Boltzmann equation in PET-MAD, on a structure that the potential relaxed and DFT didn't gives Mg2ZnSbAs (P3m1) (temperature: 300) an average lattice thermal conductivity at 300 K from the Boltzmann transport equation with a machine-learned potential of 1.23 W/m-K, a MLIP-BTE lattice thermal conductivity κL in the best-conducting direction at 300 K of 1.35 W/m-K, a phonon thermal conductivity κph in the direction where it is lowest, from the Boltzmann equation with an ML potential at 300 K of 1.00 W/m-K, a max/min LTC anisotropy at 300 K (MLIP-BTE) of 1.35, a κL,avg (300 K, isotopically pure, BTE, MLIP) of 1.25 W/m-K and a mean relative phonon linewidth at 300 K (BTE, machine-learning potential) of 4.77 %.

Boltzmann equation in PET-OMat, on a structure that the potential relaxed and DFT didn't gives Ni3B2O6 (Pnnm) (temperature: 300) an average lattice thermal conductivity at 300 K from the Boltzmann transport equation with a machine-learned potential of 9.47 W/m-K, a MLIP-BTE lattice thermal conductivity κL in the best-conducting direction at 300 K of 10.12 W/m-K, a phonon thermal conductivity κph in the direction where it is lowest, from the Boltzmann equation with an ML potential at 300 K of 9.14 W/m-K, a max/min LTC anisotropy at 300 K (MLIP-BTE) of 1.11, a κL,avg (300 K, isotopically pure, BTE, MLIP) of 9.70 W/m-K and a mean relative phonon linewidth at 300 K (BTE, machine-learning potential) of 1.47 %.

Boltzmann equation in PET-MAD, on a structure that the potential relaxed and DFT didn't predicts that rubidium aluminate (Pbca) (temperature: 300) has an average lattice thermal conductivity at 300 K from the Boltzmann transport equation with a machine-learned potential of 1.90 W/m-K, a MLIP-BTE lattice thermal conductivity κL in the best-conducting direction at 300 K of 2.03 W/m-K, a phonon thermal conductivity κph in the direction where it is lowest, from the Boltzmann equation with an ML potential at 300 K of 1.74 W/m-K, a max/min LTC anisotropy at 300 K (MLIP-BTE) of 1.17, a κL,avg (300 K, isotopically pure, BTE, MLIP) of 1.90 W/m-K and a mean relative phonon linewidth at 300 K (BTE, machine-learning potential) of 7.69 %.

Boltzmann equation in PET-MAD, on a structure that the potential relaxed and DFT didn't gives Ca2Sc2Hf5Ni6Sn5Bi2Te2 (I-4m2) (temperature: 300) an average lattice thermal conductivity at 300 K from the Boltzmann transport equation with a machine-learned potential of 6.04 W/m-K, a κL,avg (300 K, isotopically pure, BTE, MLIP) of 6.38 W/m-K, a mean relative phonon linewidth at 300 K (BTE, machine-learning potential) of 1.10 %, a relative weight of the Wigner coherence term in κ_lat at 300 K (BTE with an ML interatomic potential) of 2.94 %, a fractional four-phonon scattering rate Γ4/Γ_tot of heat-carrying phonons at 300 K from the Boltzmann transport equation (BTE) using an ML interatomic potential of 5.3 % and a Λ at κ_cum/κL = 0.5 (MLP-based phonon BTE, 300 K) of 33.1 nm.

Boltzmann equation in PET-MAD, on a structure that the potential relaxed and DFT didn't predicts that yttrium platinum antimonide (F-43m) (temperature: 300) has an average lattice thermal conductivity at 300 K from the Boltzmann transport equation with a machine-learned potential of 3.95 W/m-K, a MLIP-BTE lattice thermal conductivity κL in the best-conducting direction at 300 K of 3.95 W/m-K, a phonon thermal conductivity κph in the direction where it is lowest, from the Boltzmann equation with an ML potential at 300 K of 3.95 W/m-K, a max/min LTC anisotropy at 300 K (MLIP-BTE) of 1.00, a κL,avg (300 K, isotopically pure, BTE, MLIP) of 3.96 W/m-K and a mean relative phonon linewidth at 300 K (BTE, machine-learning potential) of 1.75 %.

Boltzmann equation in PET-MAD, on a structure that the potential relaxed and DFT didn't gives BaLu2PtO5 (P4/mbm) (temperature: 300) an average lattice thermal conductivity at 300 K from the Boltzmann transport equation with a machine-learned potential of 2.53 W/m-K, a MLIP-BTE lattice thermal conductivity κL in the best-conducting direction at 300 K of 3.26 W/m-K, a phonon thermal conductivity κph in the direction where it is lowest, from the Boltzmann equation with an ML potential at 300 K of 2.17 W/m-K, a max/min LTC anisotropy at 300 K (MLIP-BTE) of 1.50, a κL,avg (300 K, isotopically pure, BTE, MLIP) of 2.53 W/m-K and a mean relative phonon linewidth at 300 K (BTE, machine-learning potential) of 4.50 %.

Boltzmann equation in PET-MAD, on a structure that the potential relaxed and DFT didn't gives Bi2CdSb2O9 (P2/c) (temperature: 300) an average lattice thermal conductivity at 300 K from the Boltzmann transport equation with a machine-learned potential of 1.55 W/m-K, a MLIP-BTE lattice thermal conductivity κL in the best-conducting direction at 300 K of 1.66 W/m-K, a phonon thermal conductivity κph in the direction where it is lowest, from the Boltzmann equation with an ML potential at 300 K of 1.46 W/m-K, a max/min LTC anisotropy at 300 K (MLIP-BTE) of 1.13, a κL,avg (300 K, isotopically pure, BTE, MLIP) of 1.55 W/m-K and a mean relative phonon linewidth at 300 K (BTE, machine-learning potential) of 3.21 %.

Boltzmann equation in PET-MAD, on a structure that the potential relaxed and DFT didn't gives magnesium indium telluride (P-42m) (temperature: 300) an average lattice thermal conductivity at 300 K from the Boltzmann transport equation with a machine-learned potential of 4.45 W/m-K, a MLIP-BTE lattice thermal conductivity κL in the best-conducting direction at 300 K of 5.00 W/m-K, a phonon thermal conductivity κph in the direction where it is lowest, from the Boltzmann equation with an ML potential at 300 K of 3.36 W/m-K, a max/min LTC anisotropy at 300 K (MLIP-BTE) of 1.49, a κL,avg (300 K, isotopically pure, BTE, MLIP) of 4.53 W/m-K and a mean relative phonon linewidth at 300 K (BTE, machine-learning potential) of 0.99 %.